Within r²SCAN, rhombohedral CuLaSe2 (space group R-3m, no. 166) is found to have a formation enthalpy of -1.36 eV atom⁻¹.
Within r²SCAN, rhombohedral Sn2AsP (space group R-3m, no. 166) is found to have a product of resistivity and electron mean free path along the least favourable axis of 9.94 ×10⁻¹⁶ Ω m².
rhombohedral Ga5PAs3Sb (space group R3m, no. 160) was studied in r²SCAN, where its lowest zone-centre optic mode frequency (negative when imaginary) equals 41.15 cm-1.
Fluorine on the oxygen site paired with a silicon-on-hafnium antisite defect in zircon-type HfSiO4 was studied in HSE06, where its total spin moment for q = +2 equals 1 μB, its total spin moment for q = +1 equals 0 μB, its total spin moment for q = 0 equals 1 μB and its total spin moment for q = -1 equals 0 μB.
Within r²SCAN, monoclinic Pd5Ni7 (space group C2/m, no. 12) is found to have a net spin moment of 0.62 μB per atom.
Within HSE06, LuZnGaO4 (space group P2/m) is found to have a computed electronic band gap of 3.87 eV.
Within r2SCAN+rVV10 shifted to the HSE06 gap, monoclinic In6CaTe10 (space group C2, no. 5) is found to have a n (λ = 589 nm, E at 41° to a) of 3.23, an index of refraction for b-polarized light (589 nm) of 3.37 and a principal refractive index at 589 nm (axis inclined 41° to c) of 3.39.
Within r²SCAN, trigonal Ru2PtCoSi5 (space group P3m1, no. 156) (in the CoPtNi2Si5 lattice) is found to have a mean density of states in a window of roughly ±0.2 eV centred on EF of 0.522 states/eV per atom.
Antimony on the tellurium site in monoclinic BaTeO3 (space group P21/m, no. 11) was studied in r2SCAN with HSE06 band edges (remark: further charges may be stable), where its N_unpaired (q = +3) equals 0.00, its N_unpaired (q = +1) equals 0.00, its N_unpaired (q = 0) equals 1 and its N_unpaired (q = -1) equals 0.00.
LaCoRu (space group Imma) was studied in r²SCAN, where its B0 equals 99 GPa.
triclinic Ga4Zn2Ag (space group P1, no. 1) was studied in r²SCAN, where its average volume of silver atoms by Bader partitioning equals 19.6 Å3, its average volume of zinc atoms by Bader partitioning equals 15.5 Å3 and its average volume of gallium atoms by Bader partitioning equals 18.0 Å3.
ScPdSi2 (space group Cmcm) was studied in r²SCAN, where its average volume per atom equals 16.4 A^3/atom.
hexagonal CuPdNb (space group P-6m2, no. 187) was studied in r²SCAN (remark: metallic, and in good metals electrons carry most of the heat), where its Pugh ratio (K/G) equals 3.21, its vl equals 5.27 km/s, its shear-wave speed cs equals 2.47 km/s, its mean acoustic wave velocity equals 2.79 km/s, its Debye temperature θD equals 339 K and its lower limit of lattice thermal conductivity equals 0.95 W/(m K).
Within HSE06, tetragonal LiGeP2 (space group I-42d, no. 122) is found to have a mean density of states in a window of roughly ±0.2 eV centred on EF of 0.558 states/eV per atom.
A copper-on-cadmium antisite defect in wurtzite-stannite CdCu2SiSe4 was studied in r2SCAN with HSE06 band edges, where its (0/-) acceptor level above the valence band equals 0.07 eV and its (0/-) acceptor level below the conduction band equals 1.50 eV.
Within r2SCAN+U+rVV10, monoclinic WBr2Cl2 (space group C2/m, no. 12) is found to have an average partial charge on tungsten by Bader partitioning of 1.94 e, an average partial charge on bromine by Bader partitioning of -0.43 e and an average partial charge on chlorine by Bader partitioning of -0.54 e.